Simulation summary

FeMn$_8$Ge$_7$N$_{16}$ (P2, #3) / r2SCAN / unit cell volume: 371.8 Å³ / number of atoms in the cell: 32
In$_8$CoLa$_2$ (P4/mmm, #123) / r2SCAN / unit cell volume (11 atoms): 272.4 Å³ / volume per atom: 24.76 Å³
FeTa$_4$Si$_3$ (I4/mcm, #140) / r2SCAN / unit cell volume: 479.4 Å³ / number of atoms in the cell: 32
Ge$_7$Si$_5$ (R3, #146) / PET-OMat-S (machine-learned potential) / unit cell volume (hexagonal axes): 800.8 Å³ / number of formula units Z: 3